Computed values

According to r²SCAN+rVV10, amorphous Si59B23Ti18 oxide (remark: a learned potential made the glass) has a harmonic phonon specific heat at 100 K of 0.280 kJ/(kg K), a harmonic phonon specific heat at 150 K of 0.426 kJ/(kg K), a harmonic phonon specific heat at 200 K of 0.549 kJ/(kg K), a harmonic phonon specific heat at 250 K of 0.652 kJ/(kg K), a harmonic phonon specific heat at room temperature of 0.740 kJ/(kg K) and a harmonic phonon specific heat at 400 K of 0.876 kJ/(kg K).
According to r²SCAN+rVV10, amorphous hafnium silicon aluminum oxide (Si/(Hf+Si+Al) = 0.34, Al/(Hf+Si+Al) = 0.11) (remark: a learned potential made the glass) has a harmonic phonon specific heat at 500 K of 0.440 kJ/(kg K) and a harmonic phonon specific heat at 600 K of 0.460 kJ/(kg K).
At the r²SCAN+rVV10 level, amorphous SiCaON (23.8 at.% Si, 18.7 at.% Ca, 39.6 at.% O and 17.8 at.% N) (remark: a learned potential made the glass) shows a harmonic phonon specific heat at 100 K of 0.267 kJ/(kg K), a harmonic phonon specific heat at 150 K of 0.420 kJ/(kg K), a harmonic phonon specific heat at 200 K of 0.542 kJ/(kg K), a harmonic phonon specific heat at 250 K of 0.639 kJ/(kg K), a harmonic phonon specific heat at room temperature of 0.717 kJ/(kg K) and a harmonic phonon specific heat at 400 K of 0.828 kJ/(kg K).
According to r²SCAN+rVV10, amorphous Si42Al23Zr23B12 oxide (remark: a learned potential made the glass) has a harmonic phonon specific heat at 100 K of 0.237 kJ/(kg K), a harmonic phonon specific heat at 150 K of 0.369 kJ/(kg K), a harmonic phonon specific heat at 200 K of 0.479 kJ/(kg K), a harmonic phonon specific heat at 250 K of 0.569 kJ/(kg K), a harmonic phonon specific heat at room temperature of 0.642 kJ/(kg K) and a harmonic phonon specific heat at 400 K of 0.749 kJ/(kg K).
At the r²SCAN+rVV10 level, amorphous Se-Ga (21 at.% Ga, balance Se) (remark: a learned potential made the glass) shows a harmonic phonon specific heat at 500 K of 0.318 kJ/(kg K) and a harmonic phonon specific heat at 600 K of 0.320 kJ/(kg K).
According to r²SCAN+rVV10, amorphous Te-Se-Ge-Sb (28 at.% Se, 20 at.% Ge and 15 at.% Sb, balance Te) (remark: a learned potential made the glass) has a harmonic phonon specific heat at 100 K of 0.187 kJ/(kg K), a harmonic phonon specific heat at 150 K of 0.214 kJ/(kg K), a harmonic phonon specific heat at 200 K of 0.226 kJ/(kg K), a harmonic phonon specific heat at 250 K of 0.232 kJ/(kg K), a harmonic phonon specific heat at room temperature of 0.235 kJ/(kg K) and a harmonic phonon specific heat at 400 K of 0.239 kJ/(kg K).
At the r²SCAN+rVV10 level, amorphous Si80B20 oxynitride with 26% N (remark: a learned potential made the glass; the cells have voids) shows a harmonic phonon specific heat at 500 K of 1.00 kJ/(kg K) and a harmonic phonon specific heat at 600 K of 1.08 kJ/(kg K).
At the r²SCAN+rVV10 level, amorphous aluminum sodium phosphorus silicon oxide (Na/(Al+Na+P+Si) = 0.25, P/(Al+Na+P+Si) = 0.11, Si/(Al+Na+P+Si) = 0.1) (remark: a learned potential made the glass) shows a harmonic phonon specific heat at 100 K of 0.307 kJ/(kg K), a harmonic phonon specific heat at 150 K of 0.473 kJ/(kg K), a harmonic phonon specific heat at 200 K of 0.608 kJ/(kg K), a harmonic phonon specific heat at 250 K of 0.719 kJ/(kg K), a harmonic phonon specific heat at room temperature of 0.807 kJ/(kg K) and a harmonic phonon specific heat at 400 K of 0.934 kJ/(kg K).
At the r²SCAN+rVV10 level, amorphous Se-Sb-S (26 at.% Sb and 22 at.% S, balance Se) (remark: a learned potential made the glass) shows a harmonic phonon specific heat at 100 K of 0.221 kJ/(kg K), a harmonic phonon specific heat at 150 K of 0.260 kJ/(kg K), a harmonic phonon specific heat at 200 K of 0.279 kJ/(kg K), a harmonic phonon specific heat at 250 K of 0.290 kJ/(kg K), a harmonic phonon specific heat at room temperature of 0.296 kJ/(kg K) and a harmonic phonon specific heat at 400 K of 0.303 kJ/(kg K).
At the r²SCAN+rVV10 level, amorphous Si38Zr36La26 oxide (remark: a learned potential made the glass) shows a harmonic phonon specific heat at 100 K of 0.193 kJ/(kg K), a harmonic phonon specific heat at 150 K of 0.289 kJ/(kg K), a harmonic phonon specific heat at 200 K of 0.363 kJ/(kg K), a harmonic phonon specific heat at 250 K of 0.420 kJ/(kg K), a harmonic phonon specific heat at room temperature of 0.464 kJ/(kg K) and a harmonic phonon specific heat at 400 K of 0.525 kJ/(kg K).
At the r²SCAN+rVV10 level, amorphous La85Ta9Hf6 oxide (remark: a learned potential made the glass) shows a harmonic phonon specific heat at 100 K of 0.164 kJ/(kg K), a harmonic phonon specific heat at 150 K of 0.229 kJ/(kg K), a harmonic phonon specific heat at 200 K of 0.273 kJ/(kg K), a harmonic phonon specific heat at 250 K of 0.302 kJ/(kg K), a harmonic phonon specific heat at room temperature of 0.321 kJ/(kg K) and a harmonic phonon specific heat at 400 K of 0.344 kJ/(kg K).
At the r²SCAN+rVV10 level, amorphous hafnium barium silicon aluminum oxide (Ba/(Hf+Ba+Si+Al) = 0.27, Si/(Hf+Ba+Si+Al) = 0.2, Al/(Hf+Ba+Si+Al) = 0.09) (remark: a learned potential made the glass) shows a harmonic phonon specific heat at 100 K of 0.151 kJ/(kg K), a harmonic phonon specific heat at 150 K of 0.213 kJ/(kg K), a harmonic phonon specific heat at 200 K of 0.262 kJ/(kg K), a harmonic phonon specific heat at 250 K of 0.299 kJ/(kg K), a harmonic phonon specific heat at room temperature of 0.328 kJ/(kg K) and a harmonic phonon specific heat at 400 K of 0.366 kJ/(kg K).